According to r²SCAN+rVV10, Ce2 Cs2 S6 Y1 (space group C2/m) has a volume magnetization μ0M of 0.033 T and a spin polarisation P(EF) of 100 %.
At the r2SCAN level, Ga1 Ir2 Ni8 (space group C2/m) shows a volume magnetization μ0M of 0.50 T and a spin polarisation P(EF) of -56 %.
According to r²SCAN+rVV10, Cl6 Cs2 Na1 Np1 (space group I4/m) has a volume magnetization μ0M of 0.15 T.
According to r²SCAN+U, Au3 Ni4 O12 Y1 (space group Im3̄) has a volume magnetization μ0M of 0.23 T and a spin polarisation P(EF) of 100 %.
According to r2SCAN, Eu1 Ga1 H1 Sn1 (space group P3m1) has a volume magnetization μ0M of 0.97 T.
According to r2SCAN, C1 N1 Ti4 (space group P2/m) has a volume magnetization μ0M of 0.16 T and a spin polarisation P(EF) of 32 %.
At the r²SCAN+rVV10 level, Cr1 K3 Pu2 Te6 (space group C2/m) shows a volume magnetization μ0M of 0.37 T.
At the r²SCAN+U level, huntite-type YCr₃(BO₃)₄ shows a volume magnetization μ0M of 0.54 T.
At the r2SCAN level, Cr1 Ga3 V12 (space group Pmmm) shows a volume magnetization μ0M of 0.22 T and a spin polarisation P(EF) of -15 %.
At the r2SCAN level, Co2 Mn1 (space group Cmmm) shows a volume magnetization μ0M of 2.30 T and a spin polarisation P(EF) of 24 %.
At the r2SCAN level, Cu1 Ni14 Rh1 (space group Amm2) shows a volume magnetization μ0M of 0.73 T and a spin polarisation P(EF) of -76 %.
According to r²SCAN+U+rVV10, Cu1 F16 Sb2 Xe2 (space group P2₁/c) has a volume magnetization μ0M of 0.033 T.
According to r2SCAN, Co5 Pt1 (space group Cm) has a volume magnetization μ0M of 1.61 T and a spin polarisation P(EF) of -63 %.
According to r2SCAN, EuLuSi4N7 (space group P63mc) has a volume magnetization μ0M of 0.54 T.
At the r2SCAN level, As12 Fe4 Y1 (space group Im3̄) shows a volume magnetization μ0M of 0.040 T and a spin polarisation P(EF) of -96 %.
At the r2SCAN level, Al7 La6 (space group R3̄m) shows a volume magnetization μ0M of 0.017 T and a spin polarisation P(EF) of 3 %.